Compound	Symmetry	Theory	ΔEf [eV atom⁻¹]
C8H13N3O5	P2_1	r2SCAN+rVV10	-0.42
Li2CuIn2AlTe6	I-42d	r²SCAN	-0.66
LiNbWO6	P-421m	r²SCAN	-2.58
SrLaZr2O6	I-42m	r²SCAN	-3.50